First-principles data

eta-AuSn4 [Ccce], -0.8% uniaxial strain along [001] by MACE-MPA-0 (machine-learned potential) → lowest Γ-point phonon frequency excluding acoustic modes (imaginary reported as negative) 16.34 cm^-1
tetragonal AgAlHg2Te4 [I-42m, tetragonal], at 1.5 GPa by GGA-PBEsol → lowest Γ-point phonon frequency excluding acoustic modes (imaginary reported as negative) 20.48 cm^-1
Sc2SbTe [R-3m] by GGA-PBEsol → lowest Γ-point phonon frequency excluding acoustic modes (imaginary reported as negative) 119.9 cm^-1, e-ph resistivity at 300 K (I ∥ ab) 23.10 μΩ·cm, phonon-limited electrical resistivity ρ_c at 300 K 25.18 μΩ·cm, dimensionless electron–phonon coupling λ_el-ph 0.294, average distance an electron travels between collisions at 300 K 6.960 nm
monoclinic Ge2SSe3 [Pm, monoclinic], on the lattice of Hf2SSe3 by rVV10 (remark: doubtful: differences from other cells or methods may come from unequal k-meshes, smearings or other settings) → lowest Γ-point phonon frequency excluding acoustic modes (imaginary reported as negative) 59.11 cm^-1
uzonite (As4S5) by r2SCAN+D3(BJ) → lowest Γ-point phonon frequency excluding acoustic modes (imaginary reported as negative) 33.95 cm^-1
cubic Ru3Ti5 [Im-3m, cubic] by HSE12s → lowest Γ-point phonon frequency excluding acoustic modes (imaginary reported as negative) 167.8 cm^-1
tetragonal InMgPt2 [I4/mmm, tetragonal], -3% biaxial strain in the (001) plane by SevenNet-l3i5 (machine-learned potential) → lowest Γ-point phonon frequency excluding acoustic modes (imaginary reported as negative) 90.71 cm^-1
triclinic Cl6PtS2 [P-1, triclinic], at 2 GPa by HSE06+D3(BJ) → lowest Γ-point phonon frequency excluding acoustic modes (imaginary reported as negative) 68.46 cm^-1
rhombohedral SSeSn4Te2 [R3m, rhombohedral] by MACE-MPA-0 (machine-learned potential) → lowest Γ-point phonon frequency excluding acoustic modes (imaginary reported as negative) -30.67 cm^-1
MgAg2SnSe3Te [Cm] by r²SCAN → lowest Γ-point phonon frequency excluding acoustic modes (imaginary reported as negative) 33.12 cm^-1
orthorhombic BiNiTe [Pmn2_1, orthorhombic] by r²SCAN → lowest Γ-point phonon frequency excluding acoustic modes (imaginary reported as negative) 69.22 cm^-1
trigonal CoO6PbRu [P312, trigonal], at 8 GPa by MACE-MPA-0 (machine-learned potential) → lowest Γ-point phonon frequency excluding acoustic modes (imaginary reported as negative) 65.02 cm^-1